First-principles data

Calculations on zinc-blende indium phosphide with GGA-PBEsol yield a conventional cell volume (8 atoms) of 202.6 Å³ and a volume per atom of 25.33 Å³. Calculations on Co14IrNi (P4/mmm) with r²SCAN yield a cell volume V of 177.9 Å³ and a number of formula units Z of 1.